Calculated properties

crystal  space group  system  experiment  theory  result
Cs2RbF3  I4/mmm  -  -  r²SCAN shifted to the HSE06 gap  energy at which direct absorption first reaches 1 per micrometre 7.61 eV; calculated offset of the absorption onset above the band gap 0.40 eV; energy at which direct absorption first reaches 10 per micrometre 8.39 eV; α_direct at λ = 589 nm 0.00 per μm; ideal solar cell efficiency for a 0.5 μm thick absorber with direct absorption only 0.0 %
orthorhombic Zr3B4  Immm, No. 71  -  -  r²SCAN  G 170 GPa; modulus of elasticity 395 GPa
rhombohedral KZn4P3  R-3m, No. 166  Sm atom occupying a Zn lattice site (Sm_Zn), growth environment most conducive to this defect, lattice site 6c (0, 0, 0.2)  -  r²SCAN with HSE06 band edges  formation energy with the Fermi level at midgap 1.63 eV
beta-CdTeO3  Pnma  -  CdTeO3 (amorphous): formation enthalpy -618 kJ/mol  HSE06, corrected for spin-orbit coupling  formation energy from the elements -1.1 eV atom⁻¹